AgZnAl (space group P3m1); r²SCAN; cell volume per atom 16 Å³/atom
alpha-cristobalite SiO2 (space group P41212); r²SCAN; energy above the hull (EAH) 7 meV/atom; cohesive energy E$_{c}$ 6.46 eV atom⁻¹; density 2.32 g/cm³; vs experimental value: cohesive energy = 6.377 eV per atom (α-cristobalite, 0 K), density = 2.26 g/cm³ (cristobalite, X-ray density, phase in fly ash sintered at 1200 C, X-ray diffraction)